Q: What does r2SCAN meta-GGA give for MnCrVO4 (Imma)?
A: The mean spins with what they induce (Mn) is 4.83 μB, the mean spins with what they induce (Cr) is 2.9 μB and the mean spins with what they induce (V) is 1.9 μB.